crystal	functional	RPA mass density [g/cm³]	lab value
β-ZrSi	derived from the RPA on the volume (on r2SCAN's orbitals)	5.67	ZrSi (phase not stated): density 5.5 g/cm³